Computed values

LiNbWO6 (lithium niobium tungsten oxide) (space group P-421m); DFT (r2SCAN); bulk elastic modulus 117 GPa
TaW8 (space group I4/mmm); DFT (r2SCAN); bulk elastic modulus 306 GPa
Ag2HgSiTeSe3 (space group Cm); r2SCAN+rVV10; bulk elastic modulus 39 GPa
Ga3Cl7 (gallium chloride) (space group Pna21); r2SCAN+rVV10; bulk elastic modulus 12 GPa
CrV2ZnN (chromium vanadium zinc nitride) (space group P4/mmm), constrained to the CrFe2ZnN lattice; DFT-PBEsol; bulk elastic modulus 342 GPa
intermetallic YCuAl (space group P-62m); DFT (r2SCAN); bulk elastic modulus 88 GPa
BaPbCoGe2 (barium lead cobalt germanide) (space group I4mm); SevenNet-l3i5 (machine-learned potential); bulk elastic modulus 61 GPa
Lu3AlO6 (lutetium aluminum oxide) (space group Cmc21); DFT (r2SCAN); bulk elastic modulus 166 GPa
Zn3Mn5O8 (zinc manganese oxide) (space group R-3m); r2SCAN+U; bulk elastic modulus 172 GPa
LaLuS2 (lanthanum lutetium sulfide) (space group R-3m); DFT-PBEsol; bulk elastic modulus 98 GPa
intermetallic Ba2ZnGa (space group P21/m); DFT (r2SCAN); bulk elastic modulus 24 GPa
intermetallic BaLaPd2Ga2 (space group P-3m1); PET-MAD-S 1.6 (machine-learned potential); bulk elastic modulus 62 GPa